At the r²SCAN+rVV10 level, BaAg$_2$SnSe$_2$S$_2$ in C2 shows a S$_{vib}$(50 K) of 68.0 J/(mol K), a S$_{vib}$(100 K) of 150.4 J/(mol K), a S$_{vib}$(200 K) of 264.8 J/(mol K), a S$_{vib}$(298 K) of 338.4 J/(mol K), a S$_{vib}$(600 K) of 474.4 J/(mol K) and a S$_{vib}$(1000 K) of 575.2 J/(mol K).
According to r²SCAN+rVV10, non-crystalline Al$_2$O$_3$-HfO$_2$-TiO$_2$ (molar ratio 31.6:43.4:25) (remark: a learned potential made the glass) has a phonon entropy S$_{ph}$ (T = 300 K) of 1.97 k_B per atom and a ZPE of 79.7 meV/atom.
According to r²SCAN+rVV10, SrY5Te6 in C2/m has an energy above the convex hull of 47 meV/atom, an E$_{coh}$ per atom of 4.83 eV atom⁻¹, a N(E$_F$) of 0.47 per eV per atom, a bare Sommerfeld coefficient of 13.2 mJ/(mol K²), a crystallographic density D$_x$ of 6.00 g cm⁻³ and a formation energy with SOC of -1.598 eV atom⁻¹.
According to PBEsol+DMFT, GdNi$_2$P$_2$ in I4/mmm has a γ of 4.370 mJ/(mol K²).
According to DFT (r2SCAN), Nb2Pt9Zn in P4/mmm has an energy above the convex hull of 23 meV/atom, an E$_{coh}$ per atom of 6.08 eV atom⁻¹, a N(E$_F$) of 0.21 per eV per atom, a bare Sommerfeld coefficient of 6.0 mJ/(mol K²), a crystallographic density D$_x$ of 18.03 g cm⁻³ and a formation energy with SOC of -0.603 eV atom⁻¹.
At the DFT (r2SCAN) level, MgIn$_4$Sn$_5$ in P4/mmm shows an energy above the convex hull of 135 meV/atom, an E$_{coh}$ per atom of 2.66 eV atom⁻¹, a N(E$_F$) of 0.48 per eV per atom, a bare Sommerfeld coefficient of 11.3 mJ/(mol K²), a crystallographic density D$_x$ of 6.81 g cm⁻³ and a formation energy with SOC of 0.098 eV atom⁻¹.
According to PET-OMAD, quasi-harmonic to first order, at constant pressure, on a structure that the potential relaxed and DFT didn't, Zn3CrN4 in Pmn21 has a constant-pressure heat capacity at 300 K from a machine-learning potential of 149.6 J/(mol K).
At the r²SCAN+U level, NiTi$_3$V$_2$(PO$_4$)$_6$ in R3 shows a S$_{vib}$(50 K) of 25 J/(mol K), a S$_{vib}$(100 K) of 119 J/(mol K), a S$_{vib}$(200 K) of 342 J/(mol K), a S$_{vib}$(298 K) of 547 J/(mol K), a S$_{vib}$(600 K) of 1030 J/(mol K) and a S$_{vib}$(1000 K) of 1447 J/(mol K).
At the DFT (r2SCAN) level, ordered In$_{0.125}$Ga$_{0.875}$As in F-43m shows a mean atomic volume V$_{at}$ (T = 300 K) of 23.61 A^3/atom, a density at 300 K of 5.28 g cm⁻³, a bulk modulus without zero-point or thermal effects of 70 GPa, a bulk modulus at 0 K of 69 GPa, a bulk modulus at 300 K of 68 GPa and a constant-pressure heat capacity at 300 K of 46.8 J/(mol K).
According to DFT (r2SCAN), Rh2ZrIn in I4/mmm has an energy above the convex hull of 0.0 meV/atom, an E$_{coh}$ per atom of 5.59 eV atom⁻¹, a N(E$_F$) of 0.30 per eV per atom, a bare Sommerfeld coefficient of 2.80 mJ/(mol K²) and a crystallographic density D$_x$ of 10.14 g cm⁻³.
According to DFT (r2SCAN), a-W$_{64}$Mo$_{36}$ (remark: a learned potential made the glass; some cells are partly ordered) has a N(E$_F$) of 0.73 per eV per atom and a Sommerfeld parameter γ without mass enhancement of 2.0 ×10⁻⁴ k_B/K per atom.
According to PBEsol+DMFT, V$_4$SnN$_2$Se in P-6m2 has a γ of 40.800 mJ/(mol K²).